DFT results

According to DFT-PBE, triclinic CuNiF7 in P-1, #2 has a mass density of 4.00 g/cc, a formation energy with respect to competing phases of 32 meV per atom, a cohesive energy per atom of 3.11 eV/atom and an electronic density of states at the Fermi level N(E_F) of 0.65 per eV per atom.

At the DFT-r2SCAN level, Zr3Nb2Ge3B in P63/mcm shows a mass density of 7.56 g/cc, a formation energy with respect to competing phases of 15 meV per atom, a cohesive energy per atom of 6.17 eV/atom and an electronic density of states at the Fermi level N(E_F) of 0.32 per eV per atom.

According to r2SCAN+rVV10, orthorhombic KNaSe in Pnma, #62 has a lowest optical phonon frequency of 62 cm^-1, a highest Γ-point phonon frequency including LO–TO splitting of 218 cm^-1 and a K vibrational wavenumber (in phase with its own images) of 116 cm^-1.

At the DFT-PBE level, cubic Cs2PbI4 in Fd-3m, #227 shows a formation energy per atom of -1.1 eV/atom.